Q: What does HSE06 give for SrCaSn2N4 (P4mm)?
A: The unit cell volume is 128.4 Å³ and the number of atoms in the cell is 8.

Q: What does PBE give for Hf3Zr2N5 (R-3m)?
A: The unit cell volume (hexagonal axes) is 355.8 Å³, the number of formula units Z is 3 and the volume per atom is 11.86 Å³.

Task: estimate the r2SCAN+rVV10 result for Tl4BaTe3 (P4/ncc).
Answer: unit cell volume (32 atoms) 1130 Å³

Task: estimate the PET-MAD-S 1.6 (machine-learned potential) result for Mo2As3 (P-6m2).
Answer: unit cell volume (5 atoms) 89.24 Å³

Q: What does r²SCAN give for Ti3Ge2Si4 (C222)?
A: The unit cell volume is 262.5 Å³ and the number of formula units Z is 2.

Q: What does r²SCAN give for Fe3GaGe2 (P6/mmm)?
A: The unit cell volume (Z = 1) is 87.18 Å³.

Task: estimate the PBE result for LaYTi2O6 (P4/mmm).
Answer: unit cell volume 120.5 Å³ and number of atoms in the cell 10

Q: What does r²SCAN give for YMgAl4 (P6_3mc)?
A: The unit cell volume is 231.8 Å³, the number of formula units Z is 2 and the volume per atom is 19.32 Å³.

Task: estimate the PET-OMat-S (machine-learned potential) result for CuCoCl3Br (P1).
Answer: unit cell volume 168.3 Å³ and number of atoms in the cell 6

Task: estimate the PBEsol result for Cr2GeN (P6_3/mmc).
Answer: unit cell volume (8 atoms) 86.45 Å³ and volume per atom 10.81 Å³

Task: estimate the r2SCAN+rVV10 result for Y4Ni4I (Immm).
Answer: unit cell volume (18 atoms) 380.3 Å³

Task: estimate the r²SCAN result for Sc6HfS8 (Fm-3m).
Answer: unit cell volume 1114 Å³ and number of formula units Z 4

Task: estimate the r²SCAN result for InGa2N2As (Imm2).
Answer: unit cell volume (Z = 2) 191.5 Å³

Q: What does r²SCAN give for BaB4O6F2 (Cc)?
A: The unit cell volume (Z = 4) is 770.1 Å³.

Q: What does r²SCAN give for Fe3Rh2 (R-3m)?
A: The unit cell volume (hexagonal axes) is 196.3 Å³, the number of formula units Z is 3 and the volume per atom is 13.09 Å³.

Task: estimate the LDA result for Mo2SSe2Te (P3m1).
Answer: unit cell volume (6 atoms) 118.8 Å³

Task: estimate the BEEF-vdW result for AlB2-type TaB2 (P6/mmm).
Answer: unit cell volume 27.68 Å³ and number of formula units Z 1

Q: What does PBE give for Al5P2As3 (R3m)?
A: The unit cell volume (hexagonal axes) is 672.4 Å³ and the number of formula units Z is 3.

Q: What does r2SCAN+rVV10 give for Li2SrCeCl8 (P2/m)?
A: The unit cell volume (12 atoms) is 317.6 Å³ and the volume per atom is 26.47 Å³.

Task: estimate the PBEsol result for A15 trimolybdenum silicide (Pm-3n).
Answer: unit cell volume 115.0 Å³ and number of atoms in the cell 8

Q: What does GFN1-xTB (tight binding) give for CSi5 (Amm2)?
A: The unit cell volume is 432.6 Å³, the number of atoms in the cell is 24 and the volume per atom is 18.03 Å³.

Q: What does PET-OMAD-S (machine-learned potential) give for In2GaAl2PAs4 (Cm)?
A: The unit cell volume (20 atoms) is 484.7 Å³.

Task: estimate the r²SCAN result for Hf3Be2B4 (C2/m).
Answer: unit cell volume 193.0 Å³ and number of atoms in the cell 18

Q: What does PBE give for SrCdGe (P-6m2)?
A: The unit cell volume is 85.60 Å³ and the number of atoms in the cell is 3.

Task: estimate the r2SCAN+rVV10 result for HoI2Cl (C2/m).
Answer: unit cell volume 628.6 Å³ and number of formula units Z 4

Task: estimate the HISS result for NiCu2 (P-3m1).
Answer: unit cell volume (3 atoms) 33.80 Å³

Q: What does r²SCAN give for MgSnSeO6 (P312)?
A: The unit cell volume (Z = 1) is 99.27 Å³.

Task: estimate the HSE06+D3 result for Se2S (C2).
Answer: unit cell volume (6 atoms) 175.7 Å³ and volume per atom 29.29 Å³

Task: estimate the HSE06 result for RuAsP (P2/m).
Answer: unit cell volume 92.15 Å³ and number of formula units Z 2

Task: estimate the PET-OMat-S (machine-learned potential) result for CsGaRe2O6 (P4/mmm).
Answer: unit cell volume (10 atoms) 137.6 Å³

Task: estimate the PBEsol result for Nb4CrC4 (I4/m).
Answer: unit cell volume (Z = 2) 206.1 Å³ and volume per atom 11.45 Å³

Task: estimate the r²SCAN result for Cd2Zn4S2TeSe3 (C2).
Answer: unit cell volume 587.6 Å³ and number of atoms in the cell 24